{"formula": "AlCr5Nb6", "sg": "Immm", "xc": "r2SCAN", "N_4d(EF) of Nb in states/(eV·Nb atom)": 0.49, "N_3d(EF) of Cr in states/(eV·Cr atom)": 0.95, "N_3p(EF) of Al in states/(eV·Al atom)": 0.29}
{"formula": "AsCaKO4", "sg": "Cmcm", "xc": "r2SCAN", "electron effective mass m* [m₀]": 0.49}
{"formula": "InNaTe2", "sg": "I4/mcm", "xc": "r2SCAN+rVV10", "volumetric mass density [g cm⁻³]": 5.29, "energy above the lowest-energy combination of other phases [meV per atom]": -20, "energy of cohesion [eV atom⁻¹]": 2.93}
{"formula": "Au2La3Pd4", "sg": "C2/m", "xc": "r2SCAN", "remark": "metallic, and in good metals electrons carry most of the heat", "ratio of bulk modulus to shear modulus": 6.08, "P-wave velocity VP [km s⁻¹]": 3.23, "transverse speed of sound [km s⁻¹]": 1.19, "average acoustic velocity [km s⁻¹]": 1.35, "Debye temperature θD [K]": 141, "glass limit of κ_lat [W/m-K]": 0.39}
{"formula": "Al4CO4", "sg": "Cmc2_1", "xc": "WC", "computed VBM–CBM gap [eV]": 3.83}
{"formula": "Au5Pt", "sg": "Cmmm", "case": "-3.6% biaxial strain in the (100) plane", "xc": "rMS-RPBEl", "density of states within about 0.2 eV of the Fermi energy [states/eV per atom]": 0.278, "energy relative to the unstrained structure [meV per atom]": 25.58, "⟨σ∥⟩ (tension positive) [GPa]": -7.903}
{"formula": "YZn/AlN (10-10) stack", "xc": "r2SCAN with HSE06 band edges", "remark": "this method failed its lab check", "n-type Schottky barrier height [eV]": 2.42, "p-type Schottky barrier height [eV]": 3.18}
{"formula": "Ru6Ta5Zr", "sg": "P2/m", "xc": "r2SCAN", "heat of formation [eV atom⁻¹]": -0.42}
{"formula": "As2La3Te", "sg": "Immm", "xc": "r2SCAN+rVV10", "interband ε2 averaged over 800–2500 nm": 0.27}
{"formula": "Si4Ti5", "sg": "Pnma", "case": "at 300 K", "xc": "r2SCAN", "phonon frequency below which 50% of the heat is carried [cm-1]": 92, "phonon frequency below which 90% of the heat is carried [cm-1]": 192}
{"formula": "Ta2W", "case": "thin (110)-oriented layer, about 9 Å thick ({611} on the underlying cubic axes)", "xc": "PBEsol", "a-axis length [Å]": 4.596, "cell length b [Å]": 7.024, "mean nearest-neighbor separation [Å]": 2.646, "vertical distance between the top and bottom atoms [Å]": 8.431}
{"formula": "ordered Cd0.4Zn0.6Te", "sg": "I-4m2", "xc": "revTPSS", "heat of formation [eV atom⁻¹]": -0.35}